triclinic C30H20Cd3N14S12 in No. 2 was studied in r²SCAN+rVV10, where its energy above hull equals 249 meV/atom, its cohesive energy equals 4.84 eV/atom and its density equals 2.02 g/cm³. Within r²SCAN+rVV10, tetragonal Ag2MgTiSe4 in No. 82 is found to have an energy above hull of 90 meV/atom, a cohesive energy of 3.80 eV/atom and a density of 4.89 g/cm³. monoclinic Nd2W3O12 in No. 15 was studied in r²SCAN (remark: 4f levels left out), where its energy above hull equals 0.0 meV/atom, its density equals 6.91 g/cm³ and its formation energy with spin-orbit coupling equals -2.821 eV/atom. Experimentally, Nd2W3O12 (C2/c) has a density of 7030 kg/m³ and a formation enthalpy of -4580.6 kJ/mol. tetragonal CdZn(SCN)4 in No. 82 was studied in r²SCAN, where its energy above hull equals 271 meV/atom, its cohesive energy equals 4.56 eV/atom and its density equals 2.42 g/cm³. monoclinic PuTiBr6 in No. 12 was studied in r²SCAN+U+rVV10, where its energy above hull equals 65 meV/atom, its density equals 5.11 g/cm³ and its formation energy with spin-orbit coupling equals -1.601 eV/atom. Sb2TeSe2 in R-3m was studied in r²SCAN+rVV10, where its energy above hull equals 47 meV/atom, its cohesive energy equals 2.89 eV/atom, its density equals 6.07 g/cm³ and its formation energy with spin-orbit coupling equals -0.184 eV/atom. orthorhombic Ag2ScF5 in No. 62 was studied in r²SCAN, where its energy above hull equals 0.0 meV/atom, its cohesive energy equals 4.49 eV/atom and its density equals 5.68 g/cm³. Within r²SCAN+U, monoclinic Sr2MnNbO6 in No. 15 is found to have an energy above hull of 0.0 meV/atom and a density of 5.55 g/cm³. Within r²SCAN+rVV10, triclinic C32H34N4O6 in No. 2 is found to have an energy above hull of 197 meV/atom, a cohesive energy of 4.95 eV/atom and a density of 1.41 g/cm³. Within r²SCAN+U, rhombohedral CaNi(SeO4)2 in No. 148 is found to have an energy above hull of 91 meV/atom and a density of 4.42 g/cm³. orthorhombic AgAsS3 in No. 62 was studied in r²SCAN+rVV10, where its energy above hull equals 133 meV/atom, its cohesive energy equals 3.10 eV/atom and its density equals 3.81 g/cm³. Within r²SCAN+rVV10, monoclinic C8H20ClCrNO3 in No. 5 is found to have an energy above hull of 167 meV/atom, a cohesive energy of 4.14 eV/atom and a density of 1.56 g/cm³. RbNa2In3I6 in C2/m was studied in r²SCAN+rVV10, where its energy above hull equals 54 meV/atom, its cohesive energy equals 2.63 eV/atom, its density equals 4.30 g/cm³ and its formation energy with spin-orbit coupling equals -0.967 eV/atom. Within r²SCAN, tetragonal Li2GdScF8 in No. 82 is found to have an energy above hull of 8 meV/atom, a cohesive energy of 5.46 eV/atom and a density of 4.48 g/cm³. triclinic C14H8Cl2N2O in No. 2 was studied in r²SCAN+rVV10, where its energy above hull equals 368 meV/atom, its cohesive energy equals 5.27 eV/atom and its density equals 1.68 g/cm³. YOF in Pbca was studied in r²SCAN, where its energy above hull equals 23 meV/atom, its cohesive energy equals 6.80 eV/atom and its density equals 5.22 g/cm³. As measured, YOF (phase not stated) has a density of 5.18 g/cm³. Within r²SCAN+rVV10, monoclinic Rb2CeBr8 in No. 12 is found to have an energy above hull of 72 meV/atom, a cohesive energy of 3.13 eV/atom and a density of 3.56 g/cm³. orthorhombic UNbO5 in No. 17 was studied in r²SCAN+U, where its energy above hull equals 0.0 meV/atom and its density equals 6.89 g/cm³. rhombohedral K2BeMnCl6 in No. 155 was studied in r²SCAN+U+rVV10, where its energy above hull equals 142 meV/atom and its density equals 1.92 g/cm³. triclinic UCl3·7H2O in No. 2 was studied in r²SCAN+rVV10, where its energy above hull equals 0.0 meV/atom, its cohesive energy equals 3.80 eV/atom, its density equals 2.98 g/cm³ and its formation energy with spin-orbit coupling equals -1.289 eV/atom. orthorhombic Ag2CuIBr2 in No. 36 was studied in r²SCAN+rVV10, where its energy above hull equals 52 meV/atom, its cohesive energy equals 2.78 eV/atom, its density equals 5.52 g/cm³ and its formation energy with spin-orbit coupling equals -0.294 eV/atom. monoclinic Na2Ca3I8 in No. 12 was studied in r²SCAN+rVV10, where its energy above hull equals 27 meV/atom, its cohesive energy equals 3.29 eV/atom, its density equals 3.86 g/cm³ and its formation energy with spin-orbit coupling equals -1.688 eV/atom. orthorhombic V3O2F5 in No. 71 was studied in r²SCAN+U, where its energy above hull equals 115 meV/atom and its density equals 2.95 g/cm³. trigonal KPu2Br6 in No. 162 was studied in r²SCAN+U, where its energy above hull equals 0.0 meV/atom and its density equals 4.73 g/cm³. Within r²SCAN, MgGa2O4 in Cm is found to have an energy above hull of 12 meV/atom, a cohesive energy of 5.06 eV/atom and a density of 5.32 g/cm³. Measurements on MgGa2O4 (spinel, Fd-3m) find a density of 5.298 g/cm³ (X-ray density). hexagonal Ra3Co(CN)3 in No. 176 was studied in r²SCAN, where its energy above hull equals 0.0 meV/atom, its cohesive energy equals 5.25 eV/atom, its density equals 6.11 g/cm³ and its formation energy with spin-orbit coupling equals -0.620 eV/atom. Within r²SCAN, NaTcF5 in C2/c is found to have an energy above hull of 14 meV/atom, a cohesive energy of 4.31 eV/atom and a density of 3.41 g/cm³. YCuMgTe3 in P21/m was studied in r²SCAN+rVV10, where its energy above hull equals 28 meV/atom, its cohesive energy equals 4.00 eV/atom, its density equals 5.85 g/cm³ and its formation energy with spin-orbit coupling equals -1.025 eV/atom. (C4H8N10)Cl2·2H2O in P-1 was studied in r²SCAN+rVV10, where its energy above hull equals 252 meV/atom, its cohesive energy equals 4.11 eV/atom and its density equals 1.74 g/cm³. C16H15NO3 in P-1 was studied in r²SCAN+rVV10, where its energy above hull equals 226 meV/atom, its cohesive energy equals 5.05 eV/atom and its density equals 1.38 g/cm³. monoclinic Tl3PrY2Se6 in No. 12 was studied in r²SCAN+rVV10 (remark: 4f levels left out), where its energy above hull equals 4 meV/atom, its density equals 6.63 g/cm³ and its formation energy with spin-orbit coupling equals -1.562 eV/atom. monoclinic BaSeF in No. 12 was studied in r²SCAN+rVV10, where its energy above hull equals 0.0 meV/atom, its cohesive energy equals 4.89 eV/atom and its density equals 5.40 g/cm³.